r2SCAN+D4 gives S2SeTa5 [P4mm] a cell volume V of 289.3 Å³ and a number of formula units Z of 2. SevenNet-l3i5 (machine-learned potential) gives MgSeTe3Zn3 [Amm2] a unit cell volume of 469.1 Å³ and a number of formula units Z of 2. PBEsol gives Si26Tl3 [P-3m1] a unit cell volume (Z = 1) of 615.1 Å³. r2SCAN+rVV10 predicts that Au2BrCs3 [P4/mmm] has a unit cell volume (Z = 1) of 225.3 Å³ and a volume per atom of 37.55 Å³.